Calculated properties

compound  space group  theory  computed non-polar reference's band gap [eV]
GeTaF7  P21  r²SCAN+rVV10  4.87
SrGa$_{4}$O$_{7}$  Pmn2$_{1}$, no. 31  r2SCAN meta-GGA  3.20